Calculated properties

Compound  Space group  Case  lab value  Functional  Remark  Result
cubic BiErPd  No. 216  -  -  r²SCAN+rVV10  -  C33 149 GPa; C44 47.1 GPa; C66 47.1 GPa
C26H26S2  P-1  at 4 GPa  -  r²SCAN+D3(BJ)  -  theoretical band-gap energy 2.23 eV
trigonal AsBBaO₅  No. 152  -  -  r2SCAN  -  energy above the convex hull 0.0 meV/atom; cohesive energy per atom 5.56 eV per atom; density 4.57 g cm⁻³
orthorhombic In₂Mg₅Sc  No. 38  (100) surface, ScMg₂In-terminated, with Mg₃In beneath  -  r2SCAN  -  work function 3.73 eV
trigonal Cl₆CrLiRb₂  No. 164  -  -  r²SCAN+U+rVV10  -  electron occupation of the 4p subshell per rubidium atom 6.0; barycentre of the filled part of the Rb 4p band referenced to the valence band edge Ev -8.63 eV; electron occupation of the 3d subshell per chromium atom 4.5; barycentre of the filled part of the Cr 3d band referenced to the valence band edge Ev -1.82 eV; electron occupation of the 3p subshell per chlorine atom 5.6; barycentre of the filled part of the Cl 3p band referenced to the valence band edge Ev -1.51 eV
monoclinic CH₅NO₂  No. 7  at 4 GPa  -  LDA  -  theoretical band-gap energy 4.02 eV
orthorhombic Al₆CaCu₆  No. 71  -  -  r2SCAN  -  bare Drude plasma energy 5.16 eV; minimum principal-axis bare plasma energy ħω_p,min 4.72 eV; lowest bulk plasmon energy 15.42 eV; localised surface plasmon Q factor (−ε1/ε2) for 633 nm light 0.23; fraction of incident sunlight absorbed by an opaque specimen 33 %; light transmittance τv of a 10 nm layer 21 %
orthorhombic Ga₂N₄Sr₃  No. 52  -  -  r2SCAN  -  elastic stiffness C44 31.0 GPa; elastic stiffness C55 45.4 GPa; elastic stiffness C66 39.3 GPa
CuAsF5  C2/c  -  -  r²SCAN+rVV10  -  bulk modulus K 29 GPa
BaNi2Ir  R-3m  -  -  r2SCAN  -  absorptive part of the interband relative permittivity at 3 eV 11; absorptive part of the interband relative permittivity at 5 eV 4.7
K2ZnO2  Ibam  -  -  r2SCAN  -  bulk modulus K 52 GPa
monoclinic Ce₂NpRb₂S₆  No. 12  -  -  r²SCAN+rVV10  -  total magnetic moment per atom 0.45 μB/atom
trigonal cesium hafnium bromide (Cs₂HfBr₆)  No. 164  -  -  HSE06+BSE  -  electron–hole binding energy of the lowest direct excitonic state 1.433 eV; optical gap (lowest bright exciton) 3.372 eV; index of refraction at 589 nm (excitons included) 2.064
4H-silicon carbide  -  P_Si-O_C complex  -  HSE06  shallow levels aren't counted  max. stable charge state 3 e; most negative stable charge state 1 e
monoclinic La₅O₁₂Ta₂  No. 12  -  -  r²SCAN shifted to the HSE06 gap  -  refractive index n (λ → ∞) 2.16; high-frequency dielectric constant 4.66; RI at 589 nm 1.97; birefringence in the long-wavelength limit 0.331; birefringence Δn at 589 nm 0.356; direct optical absorption onset E_onset at 1 μm⁻¹ 1.69 eV
GeS  I4/m  -  GeS (orthorhombic): band gap 1.6 eV (indirect)  r²SCAN+rVV10  -  theoretical band-gap energy 1.42 eV
tetragonal Ga₂PdRhSr  No. 129  -  -  r2SCAN  -  width of the hyperbolic frequency range 0.00 eV; absorptive part ε2 of the interband dielectric function averaged from 800 to 2500 nm 40
trigonal N₂WZn  No. 156  -  -  HSE06  -  theoretical minimum direct band gap 1.84 eV
Y4Sc3S8  C2/m  -  -  r2SCAN  -  formation enthalpy -2.24 eV per atom
rhombohedral CCdHf₂  No. 160  -  -  r2SCAN  -  D(E) averaged from about 0.2 eV below to about 0.2 eV above EF 0.490 states/eV per atom; average Fermi velocity 4.156 10⁵ m/s; ħω_p (directional average) 4.071 eV; ωp (basal plane) 4.729 eV; intraband plasma frequency ωp (E ∥ c) 2.232 eV; ⟨ρλ⟩ (orientational average) 15.90 10⁻¹⁶ Ω m²
orthorhombic AuNiPt₈Ru₂  No. 25  1 + 1 superlattice  -  r2SCAN  -  total magnetic moment per atom 0.55 μB/atom
LaCu₂ (10-10) (P6/mmm) on Ag₂O (110) (Pn-3m)  -  -  -  r²SCAN+rVV10  -  smallest cross-interface atomic separation 2.02 Å; interface dipole potential -1.66 eV
La2RuPt3Ge4  P-4m2  -  -  r2SCAN  -  theoretical band-gap energy 0.00 eV
monoclinic CCuLiO₃  No. 14  Cl_O center, site 4e at 0.14 -0.0 0.32, in the growth that favours it most  -  r²SCAN with HSE06 band edges  -  E_form at the VBM (q = +1) 2.06 eV; E_form at the VBM (q = 0) 2.96 eV; E_form at the VBM (q = -1) 4.02 eV